Task: estimate the r2SCAN result for Cd4SSe2Te (R3m).
Answer: electronic density of states near the Fermi level (within about 0.2 eV) 0.135 states/eV per atom

Task: estimate the r²SCAN's bands fitted to HSE06's (with spin-orbit coupling) result for Ba3Al2Sb4 (Pnnm) (temperature: 900, bands: hse06, carriers: holes, doping: 19).
Answer: HSE06 band gap of the underlying bands, including spin–orbit coupling 0.61 eV

Task: estimate the PBEsol result for SiO2 (P1).
Answer: min. optical phonon freq. at Γ (imag. as negative) 48.39 cm-1

Q: What does r2SCAN give for TaPt6Sn (P4/mmm) (remark: metallic, and in good metals electrons carry most of the heat)?
A: The K/G is 3.39, the longitudinal acoustic velocity is 4.16 km/s, the shear sound velocity is 1.91 km/s, the average elastic wave velocity v_m is 2.16 km/s, the Debye temperature is 255 K and the minimum lattice thermal conductivity is 0.70 W/(m·K).

Q: What does HSE06 give for MgAlF5 (P212121)?
A: The calculated E_g is 9.7 eV.

Q: What does r2SCAN give for HfNbSnC (P-3m1)?
A: The bulk modulus B is 159 GPa.

Q: What does r2SCAN give for Co4AsP3 (Pm) (remark: metallic, and in good metals electrons carry most of the heat)?
A: The K/G is 1.75, the longitudinal acoustic velocity is 6.82 km/s, the shear sound velocity is 3.89 km/s, the average elastic wave velocity v_m is 4.32 km/s, the Debye temperature is 565 K and the minimum lattice thermal conductivity is 1.6 W/(m·K).

Q: What does r2SCAN give for Ti6IrZn5 (Cmmm)?
A: The imaginary dielectric function ε_2 (interband only) at 3 eV is 12 and the imaginary dielectric function ε_2 (interband only) at 5 eV is 7.5.

Q: What does HSE06 give for the (Vac_O–Vac_Ti) defect complex in anatase TiO2 (remark: the host may rearrange around v_O–v_Ti(+2); a lower state of v_O–v_Ti(+2) may be missing; the host may rearrange around v_Ti(0))?
A: The binding energy (energy cost of separating the pair) for Vac_O (q = +2) + Vac_Ti (q = 0) ⇌ (Vac_O-Vac_Ti) (q = +2) is 0.25 eV.

Task: estimate the r²SCAN+U shifted to the HSE06 gap result for Ag5CoF8 (I-4).
Answer: optical absorption edge at 10 μm⁻¹ (direct transitions only) 1.62 eV, optical absorption coefficient for vertical transitions at a wavelength of 589 nm 37 per μm and maximum theoretical PV efficiency for a 0.5-micrometer-thick absorber (direct absorption only) 31.8 %

Task: estimate the r²SCAN+U result for InTiF4 (Pnma).
Answer: maximum magnetic moment on an individual atom 0.70 Bohr magnetons, magnetic polarization J 0.00 T and energy by which FM order is favored over the best competing order -10 meV per magnetic atom

Q: What does r²SCAN+U give for Ba3ZnFe2O9 (P-3m1)?
A: The shortest Fe–O bond length is 1.87 Å, the shortest Zn–O bond length is 2.09 Å and the shortest Ba–O bond length is 2.79 Å.